First-principles data

Within r²SCAN, As₂CrZr (space group P3̄m1, no. 164) is found to have a volume of the unit cell (4 atoms) of 75.10 Å³ and a volume per atom of 18.78 Å³.

Nb2Ti4Co3 (space group P-3m1) was studied in PBEsol, where its volume of the unit cell equals 125.4 Å³, its number of atoms in the cell equals 9 and its volume per atom equals 13.94 Å³.

Within revPBE, BaIn₂O₄ (space group P2₁/c, no. 14) is found to have a volume of the unit cell of 879.8 Å³ and a number of formula units Z of 8.

Within optB86b-vdW, ZrTiSe4 (space group P2/m) is found to have a volume of the unit cell of 139.7 Å³ and a number of formula units Z of 1.

AuBaSnZn₂ (space group I4mm, no. 107) was studied in SevenNet-l3i5 (machine-learned potential), where its volume of the unit cell equals 252.4 Å³, its number of atoms in the cell equals 10 and its volume per atom equals 25.24 Å³.

Within WC, BaLuTe2F (space group P4/mmm) is found to have a volume of the unit cell (Z = 1) of 148.9 Å³.

H₁₁Na₂Ta₄W₅ (space group P2/m, no. 10) was studied in r²SCAN, where its volume of the unit cell equals 232.1 Å³, its number of formula units Z equals 1 and its volume per atom equals 10.55 Å³.

Mg₄MnTe₅ (space group I4̄, no. 82) was studied in r2SCAN+rVV10, where its volume of the unit cell equals 659.2 Å³ and its number of formula units Z equals 2.

BaGa2H2 (space group P-3m1) was studied in PBEsol, where its volume of the unit cell equals 84.19 Å³, its number of formula units Z equals 1 and its volume per atom equals 16.84 Å³.

Within MACE-MPA-0 (machine-learned potential), As₄GaIn₂Y (space group Pmm2, no. 25) is found to have a volume of the unit cell (Z = 1) of 184.5 Å³.

Within r2SCAN+U+rVV10, Br₆CsUV (space group P312, no. 149) is found to have a volume of the unit cell of 356.5 Å³ and a number of formula units Z of 1.

AlGaHgS₄ (space group I4̄, no. 82) was studied in r²SCAN, where its volume of the unit cell (14 atoms) equals 319.9 Å³ and its volume per atom equals 22.85 Å³.

Pb₂SnSr (space group P3m1, no. 156) was studied in r²SCAN, where its volume of the unit cell equals 374.5 Å³ and its number of formula units Z equals 3.

Within r²SCAN, layered alpha-lithium aluminate is found to have a volume of the unit cell (hexagonal axes, Z = 3) of 95.88 Å³ and a volume per atom of 7.990 Å³.

BeCl₈Cu₅Te₈ (space group Ibam, no. 72) was studied in optB86b-vdW, where its volume of the unit cell (Z = 4) equals 2224 Å³ and its volume per atom equals 25.27 Å³.

C₃Ge₂ (space group Imma, no. 74) was studied in HSE06+D3(BJ), where its volume of the unit cell equals 234.1 Å³ and its number of formula units Z equals 4.

Within vdW-DF3-opt2, Co₂GeLaSi (space group I4mm, no. 107) is found to have a volume of the unit cell of 163.0 Å³, a number of formula units Z of 2 and a volume per atom of 16.30 Å³.

In₃N₈V₃ (space group Pm, no. 6) was studied in PBE, where its volume of the unit cell (14 atoms) equals 209.6 Å³.

IrSb₂ (space group Fm3̄m, no. 225) was studied in WC, where its volume of the unit cell equals 266.8 Å³, its number of formula units Z equals 4 and its volume per atom equals 22.23 Å³.

Co₂PbV (space group Fm3̄m, no. 225) was studied in PBE, where its volume of the unit cell (Z = 4) equals 229.7 Å³.

Ga2Al5P7 (space group Imm2) was studied in r²SCAN, where its volume of the unit cell equals 573.3 Å³, its number of formula units Z equals 2 and its volume per atom equals 20.48 Å³.

Within rev-vdW-DF2, SSe₆TeTi₄ (space group P3m1, no. 156) is found to have a volume of the unit cell of 268.7 Å³ and a number of formula units Z of 1.

GaMgSrZn₂ (space group Imm2, no. 44) was studied in PBEsol, where its volume of the unit cell (Z = 2) equals 213.2 Å³.

Within PET-MAD-S 1.6 (machine-learned potential), LuO₂ (space group Immm, no. 71) is found to have a volume of the unit cell (Z = 4) of 150.3 Å³ and a volume per atom of 12.52 Å³.